Computed values

## Cs2F6MnNa in #139
r²SCAN+U results
total spin moment: 4.0 μB per formula unit